{"formula": "AgCu₂Sb", "sg": "P3m1", "xc": "PET-MAD-S 1.6 (machine-learned potential)", "unit cell volume [Å³]": 205.6, "number of formula units Z": 3}
{"formula": "LaSc(BO₃)₂", "sg": "R3̄", "xc": "HSE06", "unit cell volume (hexagonal axes) [Å³]": 354.0, "number of atoms in the cell": 30}
{"formula": "KAcTe₂", "sg": "R3̄m", "xc": "PBEsol", "unit cell volume (hexagonal axes) [Å³]": 480.1, "number of atoms in the cell": 12}
{"formula": "GeHfO₃", "sg": "Amm2", "xc": "PET-OMAD-S (machine-learned potential)", "unit cell volume [Å³]": 136.4, "number of formula units Z": 2, "volume per atom [Å³]": 13.64}